- ordered Sn1.5Si0.5C (P1): PBEsol unit cell volume (6 atoms) 114.5 Å³